compound, space group, method, remark, result
FeTe2O5Br, "P21/c, no. 14", revPBE, it relaxed far from the starting structure, unit cell volume (Z = 8) 1733 Å³
Mg2CdZnO4, Imm2, MACE-MPA-0 (machine-learned potential), -, unit cell volume 349.9 Å³; number of atoms in the cell 32; volume per atom 10.93 Å³
MoVN2, "P-3m1, no. 164", LAK, -, unit cell volume (4 atoms) 38.38 Å³; volume per atom 9.596 Å³
Mn2ScSr4O9, "Fmm2, no. 42", PBE+U, -, unit cell volume 889.0 Å³; number of atoms in the cell 64
MgCs2IBr3, "Immm, no. 71", DFT (PBEsol), -, unit cell volume (14 atoms) 541.4 Å³
VTiMo2O8, "Pmmm, no. 47", PET-OMat-S (machine-learned potential), doubtful: it relaxed to a cell whose proportions differ from the given one's by over 8%, unit cell volume (Z = 1) 134.7 Å³; volume per atom 11.22 Å³
AgCuScY, "P4mm, no. 99", PET-MAD-S 1.6 (machine-learned potential), -, unit cell volume (4 atoms) 81.41 Å³; volume per atom 20.35 Å³
Mn2GeBr6, "P-31m, no. 162", r2SCAN+rVV10, -, unit cell volume 247.5 Å³; number of formula units Z 1
Mn3Tl4Cl12, "I4/mmm, no. 139", r2SCAN meta-GGA, -, unit cell volume 977.7 Å³; number of formula units Z 2
CsCl-type ZnAg, -, DFT (PBE), -, unit cell volume (2 atoms) 32.20 Å³
Hg3ZnP8, "C2/m, no. 12", r2SCAN+D3(BJ), -, unit cell volume 479.8 Å³; number of atoms in the cell 24; volume per atom 19.99 Å³
Ga4N2PAs, R3m, DFT (PBEsol), -, unit cell volume (hexagonal axes) 386.0 Å³; number of atoms in the cell 24; volume per atom 16.08 Å³
HfZrMn2Rh2Ge2, P-4m2, DFT (PBEsol), -, unit cell volume 114.1 Å³; number of formula units Z 1
TlZr, "P4/nmm, no. 129", DFT (PBEsol), -, unit cell volume 91.29 Å³; number of formula units Z 2
TaSc3N4, "Pm-3m, no. 221", r2SCAN meta-GGA, -, unit cell volume 87.68 Å³; number of atoms in the cell 8
KCN, "Pnma, no. 62", DFT (PBEsol), -, unit cell volume (Z = 4) 461.0 Å³
Zn2CuCa2Sb3, "P63/mmc, no. 194", r2SCAN+rVV10, -, unit cell volume (Z = 2) 388.5 Å³; volume per atom 24.28 Å³
InGeSb, "R3m, no. 160", MS1, -, unit cell volume (hexagonal axes) 234.3 Å³; number of formula units Z 3
GaPtSi2, "P-1, no. 2", r2SCAN meta-GGA, -, unit cell volume 415.7 Å³; number of formula units Z 6; volume per atom 17.32 Å³
RhS2, "P42/mnm, no. 136", DFT (PBE), -, unit cell volume (6 atoms) 109.2 Å³; volume per atom 18.20 Å³
SnC, "P3m1, no. 156", optB88-vdW, -, unit cell volume (6 atoms) 105.3 Å³
AgCo, "P4/nmm, no. 129", r2SCAN meta-GGA, doubtful: it relaxed to a cell whose proportions differ from the given one's by over 8%, unit cell volume (4 atoms) 57.07 Å³; volume per atom 14.27 Å³
Al4N3P, "Cm, no. 8", SOGGA11, -, unit cell volume 199.8 Å³; number of formula units Z 2
IrSr2B, "Cmce, no. 64", r2SCAN meta-GGA, -, unit cell volume 889.0 Å³; number of formula units Z 8; volume per atom 27.78 Å³
Al2Zr8C3N3, "P-3m1, no. 164", DFT (PBEsol), -, unit cell volume (16 atoms) 231.3 Å³
AlMnFe2, "P4/mmm, no. 123", r2SCAN meta-GGA, -, unit cell volume (Z = 1) 50.44 Å³
NiS, "R-3m, no. 166", r2SCAN+rVV10, -, "unit cell volume (hexagonal axes, Z = 6) 188.2 Å³"
TiGe3, Cmcm, r2SCAN meta-GGA, -, unit cell volume 2806 Å³; number of atoms in the cell 160
Ni4Ir4ZrHf3, "Cm, no. 8", DFT (PBEsol), -, unit cell volume 369.8 Å³; number of formula units Z 2
GaSr3HO4, "I4/mcm, no. 140", r2SCAN meta-GGA, -, unit cell volume 518.8 Å³; number of formula units Z 4
FePd, R-3m, EAM (force field), -, "unit cell volume (hexagonal axes, Z = 3) 79.69 Å³"
ScCmO4, "P4/mmm, no. 123", r2SCAN meta-GGA, -, unit cell volume 70.08 Å³; number of atoms in the cell 6